Co3Ni2Ti [#38], fixed FeCo3Ni2 cell | HSE06 hybrid DFT | net magnetic moment μ: 0.97 μB per atom
CrNY2 [#166], +3% (0001) biaxial strain | MS-B86bl | net magnetic moment μ: 0.82 μB per atom
F7Li2V2 [#2] | r2SCAN+U | net magnetic moment μ: 0.00 μB per atom
V5O12 [P21/c] | r2SCAN+U | net magnetic moment μ: 0.06 μB per atom
Sc8Bi7Se [Fm-3m] | r2SCAN meta-GGA | net magnetic moment μ: 0.00 μB per atom
nantokite (copper(I) chloride) | r2SCAN meta-GGA | net magnetic moment μ: 0.00 μB per atom
Cu2ZnTi2Ta2O12 [Pnn2] | r2SCAN+U | net magnetic moment μ: 0.00 μB per atom
Gd5O12Ru2 [#12] | r2SCAN meta-GGA | net magnetic moment μ: 0.00 μB per atom
niobium monofluoride [#1] | r2SCAN meta-GGA | net magnetic moment μ: 0.01 μB per atom
PaRb2Se4U [#10] | r2SCAN+rVV10 | net magnetic moment μ: 0.00 μB per atom
Co5Ni6Rh [#65] | r2SCAN meta-GGA | net magnetic moment μ: 1.24 μB per atom
SSe3Sr4 [#221] | r2SCAN+rVV10 | net magnetic moment μ: 0.00 μB per atom
Pd2Si2U [#139] | DFT-LDA | net magnetic moment μ: 0.00 μB per atom
Ag2In3Mg [#115] | r2SCAN meta-GGA | net magnetic moment μ: 0.00 μB per atom
Ba2NiO6Te [#225] | r2SCAN meta-GGA (remark: not the ground state) | net magnetic moment μ: 0.20 μB per atom
Ba3Mn2RuO9 [R3m] | r2SCAN+U | net magnetic moment μ: 0.00 μB per atom
Cu2Ga2La [#129] | r2SCAN meta-GGA | net magnetic moment μ: 0.00 μB per atom
AlAs2Li3 [#122] | r2SCAN meta-GGA | net magnetic moment μ: 0.00 μB per atom
Cd2O8Pb3 [#212] | r2SCAN meta-GGA | net magnetic moment μ: 0.00 μB per atom
MnPt14Rh [#38] | r2SCAN meta-GGA | net magnetic moment μ: 0.00 μB per atom
Al2HfTe5 [#11] | r2SCAN+rVV10 | net magnetic moment μ: 0.00 μB per atom
GeMg4Mn4Si3 [#107] | TM (remark: not the ground state; doubtful: the cell isn't fully relaxed) | net magnetic moment μ: 0.66 μB per atom
Co4CuPt3 [#8] | DFT (PBEsol) | net magnetic moment μ: 1.02 μB per atom
IrTiZr [#62] | r2SCAN meta-GGA | net magnetic moment μ: 0.00 μB per atom
CoAl3Si2O10 [Pca21] | r2SCAN meta-GGA | net magnetic moment μ: 0.00 μB per atom
K2NaTe4U [#10] | r2SCAN+rVV10 | net magnetic moment μ: 0.00 μB per atom
Zn2GeO4 [R-3] | HSE06 hybrid DFT | net magnetic moment μ: 0.00 μB per atom
magnesium pyroborate [#2] | r2SCAN meta-GGA | net magnetic moment μ: 0.00 μB per atom
Co3Fe13 [#123] | r2SCAN meta-GGA | net magnetic moment μ: 2.48 μB per atom
Cd2GeP4Sn [#82] | HSE06 hybrid DFT | net magnetic moment μ: 0.00 μB per atom
B2Co2Y [#15] | r2SCAN meta-GGA | net magnetic moment μ: 0.00 μB per atom
Ir8S11Si13Sn [#1] | r2SCAN meta-GGA | net magnetic moment μ: 0.00 μB per atom